Calculated properties

BiS<sub>2</sub>Sc<sub>3</sub> (Immm, orthorhombic) by SevenNet-l3i5 (machine-learned potential) => unit cell volume (12 atoms) 248.9 Å³
Au<sub>4</sub>BaSb (F-43m, cubic) by HSE06 => unit cell volume (24 atoms) 544.7 Å³
CuHg<sub>7</sub> (Cmmm, orthorhombic) by r2SCAN => unit cell volume 366.8 Å³, number of atoms in the cell 16
MoNTa (P4/nmm, tetragonal) by MACE-MPA-0 (machine-learned potential) => unit cell volume 73.49 Å³, number of atoms in the cell 6
CTaV (P3m1, trigonal) by MACE-MPA-0 (machine-learned potential) => unit cell volume (Z = 1) 37.78 Å³, volume per atom 12.59 Å³
BGa<sub>3</sub>P<sub>4</sub> (Amm2, orthorhombic) by r2SCAN => unit cell volume 287.4 Å³, number of formula units Z 2
FeOs<sub>2</sub>Si (Fm-3m, cubic) by r2SCAN => unit cell volume 206.4 Å³, number of formula units Z 4
Hg<sub>2</sub>S<sub>6</sub>TeZn<sub>5</sub> (R3m, rhombohedral) by PBEsol => unit cell volume (hexagonal axes) 926.4 Å³, number of atoms in the cell 42
GeSi (P6<sub>3</sub>mc, hexagonal) by r2SCAN+rVV10 => unit cell volume (8 atoms) 169.1 Å³, volume per atom 21.14 Å³
beryllium iodide (I4<sub>1</sub>/acd, tetragonal) by vdW-DF2 => unit cell volume 3469 Å³, number of formula units Z 32
Br3ISiZn4 (P-43m, cubic) by PBE => unit cell volume 271.0 Å³, number of formula units Z 1
AlGa (Cm, monoclinic) by PBEsol => unit cell volume 203.3 Å³, number of atoms in the cell 12
AgAl<sub>4</sub>CoNi<sub>2</sub> (P4/mmm, tetragonal) by SCAN => unit cell volume (8 atoms) 99.58 Å³
AsGeLa<sub>4</sub>Te<sub>2</sub> (P2/m, monoclinic) by r2SCAN+rVV10 => unit cell volume (Z = 1) 255.9 Å³
CuSO4 (P21/m) by PET-OMat-S+D3(BJ) (machine-learned potential) (remark: not the ground state) => unit cell volume (Z = 2) 154.8 Å³, volume per atom 12.90 Å³
Sr2Zn3Al (P-6m2) by r2SCAN+SOC => unit cell volume 152.4 Å³, number of formula units Z 1, volume per atom 25.40 Å³
B<sub>6</sub>Ho<sub>2</sub>NiP<sub>4</sub> (Pbam, orthorhombic) by PBE => unit cell volume (26 atoms) 368.4 Å³
CaEuFe4Si4 (Cmmm) by MACE-MPA-0 (machine-learned potential) => unit cell volume (20 atoms) 312.8 Å³, volume per atom 15.64 Å³
BiF<sub>6</sub>Sb (Pmn2<sub>1</sub>, orthorhombic) by rev-vdW-DF2 => unit cell volume (Z = 2) 232.2 Å³
CaF<sub>6</sub>KSc (P-6, hexagonal) by PET-MAD-S 1.6 (machine-learned potential) => unit cell volume (Z = 1) 109.5 Å³
BrNbSe (R3m, rhombohedral) by HSE06+D3 => unit cell volume (hexagonal axes) 186.1 Å³, number of formula units Z 3
Ge<sub>3</sub>IrLa (I4mm, tetragonal) by PET-MAD-S 1.6 (machine-learned potential) => unit cell volume (Z = 2) 198.8 Å³, volume per atom 19.88 Å³
SeSiTa (P4/nmm, tetragonal) by r2SCAN => unit cell volume (Z = 2) 114.4 Å³
cobalt (Fd-3m, cubic) by r2SCAN => unit cell volume (24 atoms) 269.8 Å³
Ga<sub>2</sub>GeNi<sub>9</sub> (P-3m1, trigonal) by r2SCAN+rVV10 => unit cell volume (Z = 1) 131.4 Å³
beta-quartz beryllium fluoride by SevenNet-0 (machine-learned potential) => unit cell volume 112.2 Å³, number of formula units Z 3
Co<sub>2</sub>FeMn<sub>3</sub>Pt<sub>4</sub> (Amm2, orthorhombic) by r2SCAN (remark: not the ground state) => unit cell volume 281.2 Å³, number of atoms in the cell 20, volume per atom 14.06 Å³
Li3GaO3 (R32) by PBEsol => unit cell volume (hexagonal axes, Z = 3) 283.8 Å³
AgBr<sub>2</sub>Cl<sub>4</sub>Fr<sub>2</sub>Sb (I4/mmm, tetragonal) by r2SCAN => unit cell volume 655.8 Å³, number of atoms in the cell 20
AgBiBr<sub>2</sub>Cs<sub>2</sub>I<sub>4</sub> (I4/mmm, tetragonal) by r2SCAN => unit cell volume 838.8 Å³, number of atoms in the cell 20
molybdenum triselenide (Imma, orthorhombic) by LDA => unit cell volume (16 atoms) 350.2 Å³
GaNi<sub>2</sub>Ti<sub>3</sub> (P4/mmm, tetragonal) by PET-OMat-S (machine-learned potential) => unit cell volume 86.03 Å³, number of atoms in the cell 6